formula, symmetry, functional, result, measured
LiZnAsO₄·H₂O, Pna2₁, r²SCAN, elastic shear modulus 20.9 GPa; Young's modulus of elasticity 52.6 GPa; Poisson's ratio 0.26; theoretical density 3.29 g/cc; bulk modulus (K) 35.4 GPa; A^U 0.38, -
InAuAg₄, C2/m, r²SCAN, elastic shear modulus 25.3 GPa; Young's modulus of elasticity 70.2 GPa; Poisson's ratio 0.39; theoretical density 11.4 g/cc; bulk modulus (K) 104 GPa; A^U 1.9, -
NH₄H₂PO₃, P2₁/c, r2SCAN+rVV10, elastic shear modulus 11.0 GPa; Young's modulus of elasticity 27.8 GPa; Poisson's ratio 0.27; theoretical density 1.78 g/cc; bulk modulus (K) 18.7 GPa; A^U 0.72, density 1.672 g/cm³ (monoclinic)
SnMgAg₂Se₄, I4̄2m, r2SCAN+rVV10, elastic shear modulus 11.7 GPa; Young's modulus of elasticity 32.7 GPa; Poisson's ratio 0.39; theoretical density 5.19 g/cc; bulk modulus (K) 51.7 GPa; A^U 1.2, -
Pd₂BaSbP, I4/mmm, r²SCAN, elastic shear modulus 41.5 GPa; Young's modulus of elasticity 105 GPa; Poisson's ratio 0.27; theoretical density 7.51 g/cc; bulk modulus (K) 76.6 GPa; A^U 0.10, -
V5S8, C2/m, r²SCAN, elastic shear modulus 51.2 GPa; Young's modulus of elasticity 124 GPa; Poisson's ratio 0.21; theoretical density 3.76 g/cc; bulk modulus (K) 70.1 GPa; A^U 0.24, "density 3.9 g/cm³ (single crystal, F2/m setting, measured density)"
NaNiF3, Cmcm, r²SCAN, elastic shear modulus 35 GPa; Young's modulus of elasticity 92 GPa, -
BeZr₂Si₂As₂, P4̄m2, GGA-PBEsol, elastic shear modulus 87 GPa; Young's modulus of elasticity 211 GPa, -
Ga₃AgLa₃, C2/m, r²SCAN, elastic shear modulus 25.9 GPa; Young's modulus of elasticity 66.9 GPa; Poisson's ratio 0.29; theoretical density 6.62 g/cc; bulk modulus (K) 53.1 GPa; A^U 0.47, -
C₆H₁₂N₂O₈S₃Zn, P2₁, r2SCAN+rVV10, elastic shear modulus 11.8 GPa; Young's modulus of elasticity 30.3 GPa; Poisson's ratio 0.28; theoretical density 2.14 g/cc; bulk modulus (K) 22.4 GPa; A^U 0.48, -
samarium(III) bromide (SmBr₃), Cmcm, r2SCAN+rVV10, elastic shear modulus 15.2 GPa; Young's modulus of elasticity 38.2 GPa; Poisson's ratio 0.26; theoretical density 5.56 g/cc; bulk modulus (K) 22.2 GPa; A^U 1.9, density 5.4 g/cm³ (rhombic)
Ru₂SrGe₂, I4/mmm, r²SCAN, elastic shear modulus 58 GPa; Young's modulus of elasticity 140 GPa, -
Al₄AuCu₃Ca₂, P4̄m2, r²SCAN, elastic shear modulus 32.3 GPa; Young's modulus of elasticity 85.4 GPa; Poisson's ratio 0.32; theoretical density 5.22 g/cc; bulk modulus (K) 79.3 GPa; A^U 0.16, -
NiFeB₂, P2₁/m, r²SCAN, elastic shear modulus 134 GPa; Young's modulus of elasticity 341 GPa, -
Al₄Pt₄La₃, Immm, r²SCAN, elastic shear modulus 36.9 GPa; Young's modulus of elasticity 99.5 GPa; Poisson's ratio 0.35; theoretical density 9.60 g/cc; bulk modulus (K) 109 GPa; A^U 1.2, -
Bi₄Cu₃La₃, I4̄3d, r²SCAN, elastic shear modulus 44 GPa; Young's modulus of elasticity 109 GPa, -